formula, space group, method, result
AgSnP2Se6, C2, r²SCAN+rVV10, electric field gradient (EFG) Vzz at silver nuclei -1.96 ×10²¹ V/m²; EFG asymmetry (Ag) 0.69; electric field gradient (EFG) Vzz at tin nuclei -1.10 ×10²¹ V/m²; EFG asymmetry (Sn) 0.77; electric field gradient (EFG) Vzz at phosphorus nuclei -0.10 ×10²¹ V/m²; EFG asymmetry (P) 0.94
LaNiPtSn2, P21/m, r²SCAN, electric field gradient (EFG) Vzz at lanthanum nuclei 5.73 ×10²¹ V/m²; absolute value of the nuclear quadrupole coupling constant of lanthanum 28.5 MHz; highest La NQR frequency 6.11 MHz; electric field gradient (EFG) Vzz at nickel nuclei -2.24 ×10²¹ V/m²; EFG asymmetry (Ni) 0.60
CoFeAlSe4, P4122, r²SCAN, electric field gradient (EFG) Vzz at cobalt nuclei -1.67 ×10²¹ V/m²; EFG asymmetry (Co) 0.77; absolute value of the nuclear quadrupole coupling constant of cobalt 17.0 MHz; highest Co NQR frequency 3.40 MHz; electric field gradient (EFG) Vzz at iron nuclei 13.0 ×10²¹ V/m²; EFG asymmetry (Fe) 0.50
VO2F, Pbcm, r²SCAN+rVV10, electric field gradient (EFG) Vzz at vanadium nuclei -3.57 ×10²¹ V/m²; EFG asymmetry (V) 0.99; absolute value of the nuclear quadrupole coupling constant of vanadium 4.49 MHz; highest V NQR frequency 0.860 MHz; electric field gradient (EFG) Vzz at fluorine nuclei 7.85 ×10²¹ V/m²; EFG asymmetry (F) 0.49
U2RuPt3Si4, P-4m2, r²SCAN, electric field gradient (EFG) Vzz at ruthenium nuclei -10.7 ×10²¹ V/m²; EFG asymmetry (Ru) 0.00; absolute value of the nuclear quadrupole coupling constant of ruthenium 119 MHz; highest Ru NQR frequency 35.7 MHz
CaNi4Sn, F-43m, r²SCAN, electric field gradient (EFG) Vzz at calcium nuclei 0.00 ×10²¹ V/m²; electric field gradient (EFG) Vzz at nickel nuclei -3.34 ×10²¹ V/m²; EFG asymmetry (Ni) 0.00; absolute value of the nuclear quadrupole coupling constant of nickel 13.1 MHz; highest Ni NQR frequency 6.54 MHz; electric field gradient (EFG) Vzz at tin nuclei 0.00 ×10²¹ V/m²
Li2SeO4·H2O, P21, r²SCAN, electric field gradient (EFG) Vzz at selenium nuclei -1.51 ×10²¹ V/m²; EFG asymmetry (Se) 0.20
Fe2NiAl, P4/mmm, r²SCAN, electric field gradient (EFG) Vzz at aluminum nuclei -0.57 ×10²¹ V/m²; EFG asymmetry (Al) 0.00; absolute value of the nuclear quadrupole coupling constant of aluminum 2.00 MHz; highest Al NQR frequency 0.601 MHz
VCrB, Pnma, r²SCAN, electric field gradient (EFG) Vzz at vanadium nuclei 0.74 ×10²¹ V/m²; EFG asymmetry (V) 0.21; absolute value of the nuclear quadrupole coupling constant of vanadium 0.932 MHz; highest V NQR frequency 0.199 MHz; electric field gradient (EFG) Vzz at chromium nuclei 2.37 ×10²¹ V/m²; EFG asymmetry (Cr) 0.68
Sc4RhTe, Pnma, r²SCAN, electric field gradient (EFG) Vzz at rhodium nuclei 9.81 ×10²¹ V/m²; EFG asymmetry (Rh) 0.19; electric field gradient (EFG) Vzz at tellurium nuclei -8.24 ×10²¹ V/m²; EFG asymmetry (Te) 0.62
Ta2NbRh3, Pmma, r²SCAN, electric field gradient (EFG) Vzz at tantalum nuclei -2.89 ×10²¹ V/m²; EFG asymmetry (Ta) 0.84; absolute value of the nuclear quadrupole coupling constant of tantalum 221 MHz; highest Ta NQR frequency 43.8 MHz; electric field gradient (EFG) Vzz at niobium nuclei 2.13 ×10²¹ V/m²; EFG asymmetry (Nb) 0.43
Cs8Sb2Se, Immm, r²SCAN+rVV10, electric field gradient (EFG) Vzz at antimony nuclei -5.29 ×10²¹ V/m²; EFG asymmetry (Sb) 0.63; absolute value of the nuclear quadrupole coupling constant of antimony 69.5 MHz; highest Sb NQR frequency 19.6 MHz; electric field gradient (EFG) Vzz at selenium nuclei 6.48 ×10²¹ V/m²; EFG asymmetry (Se) 0.05
In3O3(PO4), R3m, r²SCAN, electric field gradient (EFG) Vzz at indium nuclei -14.3 ×10²¹ V/m²; EFG asymmetry (In) 0.46; absolute value of the nuclear quadrupole coupling constant of indium 267 MHz; highest In NQR frequency 43.7 MHz; electric field gradient (EFG) Vzz at phosphorus nuclei 1.44 ×10²¹ V/m²; EFG asymmetry (P) 0.00
LaNi2Al, P63/mmc, r²SCAN, electric field gradient (EFG) Vzz at lanthanum nuclei -9.78 ×10²¹ V/m²; EFG asymmetry (La) 0.00; absolute value of the nuclear quadrupole coupling constant of lanthanum 48.7 MHz; highest La NQR frequency 10.4 MHz; electric field gradient (EFG) Vzz at nickel nuclei 5.92 ×10²¹ V/m²; EFG asymmetry (Ni) 0.00
LuZn3GaO6, R3m, r²SCAN, electric field gradient (EFG) Vzz at lutetium nuclei 17.8 ×10²¹ V/m²; EFG asymmetry (Lu) 0.00; absolute value of the nuclear quadrupole coupling constant of lutetium 1502 MHz; highest Lu NQR frequency 322 MHz; electric field gradient (EFG) Vzz at gallium nuclei -6.38 ×10²¹ V/m²; EFG asymmetry (Ga) 0.00
Sc2Cu2In, P4/mbm, r²SCAN, electric field gradient (EFG) Vzz at scandium nuclei -2.24 ×10²¹ V/m²; EFG asymmetry (Sc) 0.94; absolute value of the nuclear quadrupole coupling constant of scandium 11.9 MHz; highest Sc NQR frequency 2.31 MHz; electric field gradient (EFG) Vzz at copper nuclei -3.75 ×10²¹ V/m²; EFG asymmetry (Cu) 0.65
BaCN2, P3121, r²SCAN, electric field gradient (EFG) Vzz at barium nuclei 4.04 ×10²¹ V/m²; EFG asymmetry (Ba) 0.35; absolute value of the nuclear quadrupole coupling constant of barium 23.1 MHz; highest Ba NQR frequency 11.8 MHz; electric field gradient (EFG) Vzz at carbon nuclei -4.13 ×10²¹ V/m²; EFG asymmetry (C) 0.03
MgIn2Se4, Fd-3m, r²SCAN+rVV10, electric field gradient (EFG) Vzz at magnesium nuclei 0.00 ×10²¹ V/m²; electric field gradient (EFG) Vzz at indium nuclei -0.65 ×10²¹ V/m²; EFG asymmetry (In) 0.00; absolute value of the nuclear quadrupole coupling constant of indium 12.1 MHz; highest In NQR frequency 2.02 MHz; electric field gradient (EFG) Vzz at selenium nuclei -0.87 ×10²¹ V/m²
ScGaO3, P63cm, r²SCAN, electric field gradient (EFG) Vzz at gallium nuclei -7.49 ×10²¹ V/m²; EFG asymmetry (Ga) 0.07; absolute value of the nuclear quadrupole coupling constant of gallium 31.0 MHz; highest Ga NQR frequency 15.5 MHz
Ba2Al2Sn5, P4/mmm, r²SCAN, electric field gradient (EFG) Vzz at aluminum nuclei -1.11 ×10²¹ V/m²; EFG asymmetry (Al) 0.00; absolute value of the nuclear quadrupole coupling constant of aluminum 3.94 MHz; highest Al NQR frequency 1.18 MHz
PbCeF6, P2/c, r²SCAN, electric field gradient (EFG) Vzz at lead nuclei -7.13 ×10²¹ V/m²; EFG asymmetry (Pb) 0.79; electric field gradient (EFG) Vzz at cerium nuclei -11.7 ×10²¹ V/m²; EFG asymmetry (Ce) 0.00
K3Al2As3, P21/m, r²SCAN+rVV10, electric field gradient (EFG) Vzz at aluminum nuclei -1.84 ×10²¹ V/m²; EFG asymmetry (Al) 0.59; absolute value of the nuclear quadrupole coupling constant of aluminum 6.53 MHz; highest Al NQR frequency 1.85 MHz